Computed values

## RaSi₄O₉ (P6̄c2, hexagonal)
r²SCAN+SOC results
magnitude of the valence-band spin splitting: 3 meV
conduction-band spin splitting: 0.00 meV

## C₈H₁₀BrNO (P1̄, triclinic)
r²SCAN+SOC results
magnitude of the valence-band spin splitting: 0.00 meV
coefficient α of the SOC-induced valence-band spin splitting: 0.00 eV Å
conduction-band spin splitting: 0.00 meV
coefficient α of the linear-in-k spin splitting in the conduction band: 0.00 eV Å

## CsNaZn₃O₄ (Cm, monoclinic)
r²SCAN+SOC results
magnitude of the valence-band spin splitting: 0.00 meV
coefficient α of the SOC-induced valence-band spin splitting: 0.07 eV Å
conduction-band spin splitting: 0.00 meV

## C₃H₁₀Cl₂N₂Pd (Pbcm, orthorhombic)
r²SCAN+SOC results
magnitude of the valence-band spin splitting: 0.00 meV
coefficient α of the SOC-induced valence-band spin splitting: 0.00 eV Å
conduction-band spin splitting: 0.00 meV
coefficient α of the linear-in-k spin splitting in the conduction band: 0.00 eV Å

## Ba2LaBiO6 (P21/c)
r²SCAN+SOC results
magnitude of the valence-band spin splitting: 0.00 meV
coefficient α of the SOC-induced valence-band spin splitting: 0.00 eV Å
conduction-band spin splitting: 0.00 meV
coefficient α of the linear-in-k spin splitting in the conduction band: 0.00 eV Å

## Y₂MgPdO₆ (R3̄, rhombohedral)
r²SCAN+SOC results
magnitude of the valence-band spin splitting: 0.00 meV
coefficient α of the SOC-induced valence-band spin splitting: 0.00 eV Å
conduction-band spin splitting: 0.00 meV
coefficient α of the linear-in-k spin splitting in the conduction band: 0.00 eV Å

## Cs₂Na₂B₁₀O₁₇ (C2/c, monoclinic)
r²SCAN+SOC results
magnitude of the valence-band spin splitting: 0.00 meV
coefficient α of the SOC-induced valence-band spin splitting: 0.00 eV Å
conduction-band spin splitting: 0.00 meV
coefficient α of the linear-in-k spin splitting in the conduction band: 0.00 eV Å

## LiY₂AgTe₄ (P2/m, monoclinic)
r²SCAN+SOC results
magnitude of the valence-band spin splitting: 0.00 meV
coefficient α of the SOC-induced valence-band spin splitting: 0.00 eV Å
conduction-band spin splitting: 0.00 meV
coefficient α of the linear-in-k spin splitting in the conduction band: 0.00 eV Å

## Ba8Zr3Sb4O24 (I4/mmm)
r²SCAN+SOC results
magnitude of the valence-band spin splitting: 0.00 meV
coefficient α of the SOC-induced valence-band spin splitting: 0.00 eV Å
conduction-band spin splitting: 0.00 meV
coefficient α of the linear-in-k spin splitting in the conduction band: 0.00 eV Å

## Sr₂Ga₂O₅ (Pbca, orthorhombic)
r²SCAN+SOC results
magnitude of the valence-band spin splitting: 0.00 meV
coefficient α of the SOC-induced valence-band spin splitting: 0.00 eV Å
conduction-band spin splitting: 0.00 meV
coefficient α of the linear-in-k spin splitting in the conduction band: 0.00 eV Å

## RbBiCr₂O₈ (Pnna, orthorhombic)
r²SCAN+SOC results
magnitude of the valence-band spin splitting: 0.00 meV
coefficient α of the SOC-induced valence-band spin splitting: 0.00 eV Å
conduction-band spin splitting: 0.00 meV
coefficient α of the linear-in-k spin splitting in the conduction band: 0.00 eV Å

## RbLi₂AcBr₆ (R3̄, rhombohedral)
r²SCAN+SOC results
magnitude of the valence-band spin splitting: 0.00 meV
coefficient α of the SOC-induced valence-band spin splitting: 0.00 eV Å
conduction-band spin splitting: 0.00 meV
coefficient α of the linear-in-k spin splitting in the conduction band: 0.00 eV Å